First-principles data

r²SCAN run on ScPt₅B (#123) finished: density of states at the Fermi level with spin-orbit coupling = 0.47 per eV per atom, E_coh (SOC) = 5.83 eV atom⁻¹
r²SCAN run on Sr₂PtSn₆ (#164) finished: density of states at the Fermi level with spin-orbit coupling = 0.42 per eV per atom
r²SCAN+rVV10 run on Y₆NiSb₂ (#189) finished: density of states at the Fermi level with spin-orbit coupling = 0.57 per eV per atom
r²SCAN run on MnCoIrSi (#216) finished: density of states at the Fermi level with spin-orbit coupling = 0.23 per eV per atom, E_coh (SOC) = 5.28 eV atom⁻¹
r²SCAN run on ScRhSn (#189) finished: density of states at the Fermi level with spin-orbit coupling = 0.54 per eV per atom
r²SCAN run on Mg₃RuRh₂Sn₃ (#189) finished: density of states at the Fermi level with spin-orbit coupling = 0.40 per eV per atom
r²SCAN run on KHgIn₃ (#107) finished: density of states at the Fermi level with spin-orbit coupling = 0.42 per eV per atom
r²SCAN run on Nb₁₄WGe (#65) finished: density of states at the Fermi level with spin-orbit coupling = 1.02 per eV per atom
r²SCAN run on AcRhPN (#129) finished: density of states at the Fermi level with spin-orbit coupling = 0.47 per eV per atom
r²SCAN run on CuIrS4 (P21/c) finished: density of states at the Fermi level with spin-orbit coupling = 0.19 per eV per atom, E_coh (SOC) = 4.00 eV atom⁻¹
r²SCAN run on K₂TlCuF₆ (#225) finished: density of states at the Fermi level with spin-orbit coupling = 0.04 per eV per atom
r²SCAN run on Hf₂CoGe₂ (#12) finished: density of states at the Fermi level with spin-orbit coupling = 0.57 per eV per atom
r²SCAN run on Ti2IrB2 (P4/mbm) finished: density of states at the Fermi level with spin-orbit coupling = 0.43 per eV per atom, E_coh (SOC) = 6.64 eV atom⁻¹
r²SCAN run on NbV₁₄W (#65) finished: density of states at the Fermi level with spin-orbit coupling = 1.15 per eV per atom, E_coh (SOC) = 4.93 eV atom⁻¹
r²SCAN+rVV10 run on KGdAuSe₃ (#63) finished: density of states at the Fermi level with spin-orbit coupling = 0.61 per eV per atom
r²SCAN run on ZrTiAuN (#63) finished: density of states at the Fermi level with spin-orbit coupling = 0.30 per eV per atom
r²SCAN run on Hf2AlSi (Amm2) finished: density of states at the Fermi level with spin-orbit coupling = 0.48 per eV per atom, E_coh (SOC) = 5.74 eV atom⁻¹
r²SCAN run on Au₅Ge₂Sb₂ (#12) finished: density of states at the Fermi level with spin-orbit coupling = 0.41 per eV per atom
r²SCAN run on Hf₂VNi₉ (#123) finished: density of states at the Fermi level with spin-orbit coupling = 0.32 per eV per atom, E_coh (SOC) = 5.17 eV atom⁻¹
r²SCAN+rVV10 run on K₂LaPaS₄ (#10) finished: density of states at the Fermi level with spin-orbit coupling = 0.46 per eV per atom
r²SCAN run on CaScPt2Ga (I-4m2) finished: density of states at the Fermi level with spin-orbit coupling = 0.44 per eV per atom
r²SCAN run on WRh2Ir (Amm2) finished: density of states at the Fermi level with spin-orbit coupling = 0.70 per eV per atom, E_coh (SOC) = 6.44 eV atom⁻¹
r²SCAN+rVV10 run on La₆Sb₃AsP₂ (#12) finished: density of states at the Fermi level with spin-orbit coupling = 0.09 per eV per atom
r²SCAN run on LaNiSb3 (Pbcm) finished: density of states at the Fermi level with spin-orbit coupling = 0.28 per eV per atom